Computed values

Formula  Space group  Theory  Electron-phonon coupling λ with 0.1 holes per atom in r2SCAN  Logarithmic mean energy of the phonons that couple with 0.1 holes per atom in r2SCAN [meV]  Superconducting temperature by anisotropic theory with 0.1 holes per atom in r2SCAN [K]  Superconducting temperature with 0.1 holes per atom in r2SCAN [K]
cubic BAs  F-43m  r²SCAN  0.37  48.4  1.0  1.1